Simulation summary

Task: estimate the r2SCAN meta-GGA result for Ca2LaPd (Pnma).
Answer: magnon bandwidth W 72 meV and exchange stiffness 0.44 pJ/m